1. Al2Fe5V (I4/mmm): r²SCAN volume of the conventional unit cell (Z = 2) 199.8 Å³
2. B2 CsCl: MACE-MPA-0 (machine-learned potential) volume of the conventional unit cell 74.00 Å³, number of formula units Z 1
3. LaCaBa (P4/nmm): PET-OMat-S (machine-learned potential) volume of the conventional unit cell 279.9 Å³, number of formula units Z 2
4. ordered Ga0.8Al0.2P (Cm): PBE volume of the conventional unit cell 417.0 Å³, number of atoms in the cell 20
5. NiGeSe2 (P4/nmm): r²SCAN+rVV10 volume of the conventional unit cell 168.8 Å³, number of formula units Z 2
6. zinc-blende AlAs (F-43m): PBE volume of the conventional unit cell 188.5 Å³, number of atoms in the cell 8
7. GaAlHf4N2 (P2/m): PBEsol volume of the conventional unit cell (8 atoms) 122.0 Å³
8. CO2-III: PET-MAD-S 1.6+D3(BJ) (machine-learned potential) volume of the conventional unit cell 169.8 Å³, number of atoms in the cell 12
9. NbMg3B6 (R3m): r²SCAN volume of the conventional unit cell (hexagonal axes, Z = 3) 319.2 Å³
10. InSmTe2 (R-3m): PET-OMat-S (machine-learned potential) volume of the conventional unit cell (hexagonal axes, 12 atoms) 424.5 Å³
11. Mg2Ba3As2F4 (I4/mmm): r²SCAN volume of the conventional unit cell (22 atoms) 490.2 Å³
12. Sr5PdPt (P21/m): r²SCAN volume of the conventional unit cell (Z = 2) 535.2 Å³
13. Sr2PdIn3 (Cm): r²SCAN volume of the conventional unit cell (12 atoms) 332.2 Å³
14. PbCsI3 (P-1): r²SCAN+rVV10 volume of the conventional unit cell 973.4 Å³, number of atoms in the cell 20
15. KRbCu2F6 (Fm-3m): PET-OMat-S (machine-learned potential) volume of the conventional unit cell 554.4 Å³, number of formula units Z 4, volume per atom 13.86 Å³
16. AgLiGeO3 (Pmm2): MACE-MPA-0 (machine-learned potential) volume of the conventional unit cell (12 atoms) 165.6 Å³
17. karrooite (Ti2MgO5) (Cmcm): rigid-ion Morse (force field) volume of the conventional unit cell 372.8 Å³, number of formula units Z 4
18. GaBP2 (R3m): MACE-MPA-0 (machine-learned potential) volume of the conventional unit cell (hexagonal axes, 12 atoms) 190.1 Å³, volume per atom 15.84 Å³
19. GaIn3Te2Se2 (Cm): HSE06+D3 volume of the conventional unit cell 509.4 Å³, number of atoms in the cell 16
20. LiZn2AlSe4 (I-4): HSE06 volume of the conventional unit cell (Z = 2) 367.5 Å³
21. Rb3CsAs4O8 (Pm): MACE-MPA-0+D3(BJ) (machine-learned potential) volume of the conventional unit cell 326.2 Å³, number of formula units Z 1
22. Sb4S3Te2Se (Pm): MACE-MPA-0+D3(BJ) (machine-learned potential) volume of the conventional unit cell 556.8 Å³, number of formula units Z 2
23. Al2Co6ZrY3 (R3m): r²SCAN+rVV10 volume of the conventional unit cell (hexagonal axes) 547.7 Å³, number of atoms in the cell 36
24. Fe (Fm-3m): SevenNet-0 (machine-learned potential) volume of the conventional unit cell (4 atoms) 42.66 Å³